At the DD-RSH-CAM level, the point defect V(Se) in Zn5SeS4 (I-4m2) shows a transition level above valence band (+2/0) of 1.83 eV, a transition level below conduction band (+2/0) of 1.88 eV, a transition level above valence band (0/-1) of 2.97 eV, a transition level below conduction band (0/-1) of 0.74 eV, a transition level above valence band (-1/-2) of 3.33 eV and a transition level below conduction band (-1/-2) of 0.38 eV.
According to DFT-LDA, a neutral Zn vacancy (site 3 of 4) in AgCu4Zn8 (C2/m) (26-atom cell) has a density of states within about 0.4 eV of the Fermi level of 0.268 states/eV per atom.
According to r²SCAN+rVV10, SrH2(100) on top of GaAs(110) has a work of separation of 1.26 J/m², a shortest distance across of 1.64 Å and an interface dipole of -1.52 eV.
According to r2SCAN meta-GGA, BaSrAg4Ge2Si2 (Amm2) has a lowest optical phonon at the zone centre (negative if imaginary) of 52.30 cm⁻¹.
At the DFT (PBEsol) level, Mg4TeSe3 (Pm-3m) (under biaxial strain of -1% in the (111) plane) shows a lowest optical phonon at the zone centre (negative if imaginary) of 50.59 cm⁻¹.
According to r²SCAN+rVV10, Cs3SmP2S8 (P2_1/c) (remark: 4f levels left out) has an energy above hull of 0.0 meV/atom and a density of 3.63 g/cm³.
According to r2SCAN meta-GGA, Ge5Si11 (P1) has a theoretical least direct gap of 1.07 eV.
According to r2SCAN meta-GGA, BaZnSi2 (Pnma) has a resistivity times mean free path along worst axis of 127 ×10⁻¹⁶ Ω m².
At the r²SCAN+rVV10 level, Ba3PN (Pmc2_1) shows a field gradient Vzz (P) of 3.15 ×10²¹ V/m², a field gradient's asymmetry (P) of 0.14, a field gradient Vzz (N) of 0.86 ×10²¹ V/m², a field gradient's asymmetry (N) of 0.29, a quadrupole coupling size (N) of 0.424 MHz and a highest NQR line (N) of 0.348 MHz.
According to r2SCAN meta-GGA, HfZr3Nb (P-1) has a states at Fermi level with spin-orbit coupling of 1.18 per eV per atom and a cohesive energy with spin-orbit coupling of 5.75 eV/atom.
According to r2SCAN meta-GGA, Rb16HgZn4P8 (R-3m) (temperature: 300) has a lattice thermal conductivity in its best direction at 300 K by the Boltzmann equation in r2SCAN of 0.37 W/(m K), a mean lattice thermal conductivity with one isotope of each element at 300 K by the Boltzmann equation in r2SCAN of 0.36 W/(m K), a share of the heat-carrying phonons' scattering that is by four-phonon collisions at 300 K by the Boltzmann equation in r2SCAN of 16.4 %, a free path beyond which half of the heat is carried at 300 K by the Boltzmann equation in r2SCAN of 3.4 nm, a lattice thermal conductivity along a at 300 K by the Boltzmann equation in r2SCAN of 0.35 W/(m K) and a lattice thermal conductivity along b at 300 K by the Boltzmann equation in r2SCAN of 0.35 W/(m K).
At the r2SCAN meta-GGA level, CaZn3In (Cmme) shows an electrons per atom (filled shells, Zn 3d) of 10, a band centre from the Fermi level (filled shells, Zn 3d) of -7.46 eV, an electrons per atom (filled shells, In 5s) of 1.5, a band centre from the Fermi level (filled shells, In 5s) of -5.66 eV, an electrons per atom (filled shells, In 5p) of 3.2 and a band centre from the Fermi level (filled shells, In 5p) of -2.84 eV.
At the r2SCAN meta-GGA level, the neutral point defect V(Ag) in anti-CdI2-type Ag2F (Ag-rich conditions) shows a unrelaxed formation energy of 0.81 eV and a change of net moment of 0.0 μB.
According to r²SCAN+rVV10, C10H4Cl8N2Zn (P42nm) has a bulk modulus of 14 GPa.
According to evGW@r²SCAN, CsKTi2O12I2 (C2) (under biaxial strain of +2.4% in the (001) plane) has a theoretical band gap of 5.6 eV.
According to DFT (PBEsol), Cr2Mn4Al3 (P-3m1) has a formation energy of -0.2 eV per atom.
At the r²SCAN+D3(BJ) level, a sheet of InSb2Se (two layers, turned 180°, Sb over Se) (remark: doubtful) shows a binding energy of the two layers of 0.317 J/m².
At the r2SCAN meta-GGA level, Cs3(B12H12)Br (R-3m) shows a quadrupole coupling size (Br) of 5.76 MHz and a highest NQR line (Br) of 2.88 MHz.
According to r2SCAN meta-GGA, the (011) surface of Sc3Se2S (Immm) (ending in Se over Sc) has a work function of 4.4 eV.
At the r²SCAN+DMFT at 600 K with no U on the anions level, Ti2VO6 (Pmn21) (double counting: following, bands: r2scan, kelvin: 600, wavelength: 633) shows a reflectance at 633 nm by DMFT of 22 %, an absorption coefficient at 633 nm by DMFT of 3.2 per μm, a photon energy at which an insulator's absorption reaches 5 per μm by DMFT of 2.7 eV and a solar absorptance of an insulator's 200 nm film by DMFT of 47 %.
At the r2SCAN meta-GGA level, ScPt2Zn4 (P4_2/mnm) shows a permittivity at 633 nm (ε1) of -6.7 and a permittivity at 633 nm (ε2) of 17.
At the r²SCAN0 level, hexagonal Y2O2S (P-3m1) shows a magnetic moment of 0.0 μB per atom.
According to r2SCAN meta-GGA, Pd4Bi3 (I4/mmm) has a formation energy of -0.2 eV per atom.
At the r2SCAN meta-GGA level, Sc3P2Te (P-3m1) shows an electrons per atom (filled shells, Sc 3d) of 1.8, a band centre from the Fermi level (filled shells, Sc 3d) of -3.05 eV, an electrons per atom (filled shells, P 3p) of 4.1, a band centre from the Fermi level (filled shells, P 3p) of -3.33 eV, an electrons per atom (filled shells, Te 5s) of 1.7 and a band centre from the Fermi level (filled shells, Te 5s) of -12.23 eV.
According to r²SCAN+rVV10, SrMnBi2 (I4/mmm) has a mean Bader charge (Sr) of 1.39 e, a mean Bader charge (Mn) of 0.57 e and a mean Bader charge (Bi) of -0.98 e.
According to r2SCAN meta-GGA, Ca2YIn3 (P4/mmm) has a width of hyperbolic range of 0.00 eV and a mean interband ε2 from 800 to 2500 nm of 30.
At the r²SCAN shifted to the HSE06 gap level, K3Np(PO4)2 (P21/m) shows an onset of direct absorption at 1 per μm of 4.14 eV, a theoretical onset above band gap of 0.22 eV, an onset of direct absorption at 10 per μm of 5.78 eV, a direct absorption at 589 nm of 0.00 per μm and an efficiency of an ideal solar cell 0.5 μm thick by direct absorption of 0.0 %.
At the r2SCAN meta-GGA level, Ag2AuTlTiS4 (P-42m) shows an electron effective mass of 1.08 electron masses.
At the r²SCAN+rVV10 level, TlBiSnTe3 (P2_1/m) shows an electrons per atom (filled shells, Tl 6s) of 1.9, a band centre from the valence band top (filled shells, Tl 6s) of -5.58 eV, an electrons per atom (filled shells, Tl 6p) of 1.1, an electrons per atom (filled shells, Bi 6s) of 2.0, a band centre from the valence band top (filled shells, Bi 6s) of -11.05 eV and an electrons per atom (filled shells, Bi 6p) of 2.6.
According to r2SCAN meta-GGA, La2Zn5Si3 (P4mm) has a shear modulus of 54.8 GPa, a Young's modulus of 136 GPa, a Poisson ratio of 0.24, a density of 6.14 g/cm³, a hydrostatic bulk modulus of 86.9 GPa and a universal anisotropy index of 0.32.
According to r²SCAN+rVV10, TcHICl6 (P1) has an electron effective mass of 22.00 electron masses.
According to r²SCAN, against HSE06's band edges, the point defect Mo(Ti) in La2Ti2O7 (P2_1) has a defect's donor level, below the conduction-band bottom of 1.15 eV, a defect's acceptor level, above the valence-band top of 3.57 eV and a defect's deepest level, from the nearer band edge of 1.55 eV.